formula & space group & functional & S$_{vib}$(50 K) [J/(mol K)] & S$_{vib}$(100 K) [J/(mol K)] & S$_{vib}$(200 K) [J/(mol K)] & S$_{vib}$(298 K) [J/(mol K)] & S$_{vib}$(600 K) [J/(mol K)] & S$_{vib}$(1000 K) [J/(mol K)] \\
\hline
LiC$_5$H$_3$O$_4$N$_2$·H$_2$O & P1 & r2SCAN+rVV10 & 18 & 58 & 135 & 203 & 380 & 553 \\